Calculated properties

## orthorhombic Ni₃CuO₆ (Cmmm, #65), double counting: following, bands: pbesol, kelvin: 600
PBEsol+DMFT at 600 K with no U on the anions results
magnetic-ion contribution to the states at the poorer edge of the DMFT gap (0 if there is no gap or a wide band sets it): 0.00 %